Computed values

SCAN run on MnFePt (space group Cm) finished: net moment = 0.00 μB/formula unit